Computed values

With r²SCAN+rVV10, we obtain for rhombohedral Sb$_2$Po$_2$S in R$\bar{3}$m a V/N of 31 Å3/atom. With r²SCAN, we obtain for MoOs8Ir in Amm2 a computed bandgap of 0.0 eV.